Computed values

Calculations on YInTe$_3$ (space group Ama2) with r2SCAN+rVV10 yield a density of states effective mass of holes of 0.55 m0, an effective density of states for holes at T = 300 K of 1e+19 cm^-3 and an energy spacing of the two uppermost valence bands of 0.10 eV. With r2SCAN+rVV10, we obtain for MnS6Br2 (space group C2/m) a density of states effective mass of holes of 4.5 m0, an effective density of states for holes at T = 300 K of 2.4e+20 cm^-3 and an energy offset ΔE to the next same-spin valence band of 0.00 eV.